Compound	Symmetry	Theory	Result
Ti2In2N	R-3m	r²SCAN	cell volume V (hexagonal axes, 15 atoms) 244.2 Å³
BaSi6N8	Imm2	r²SCAN	unit cell volume 359.4 Å³; number of formula units Z 2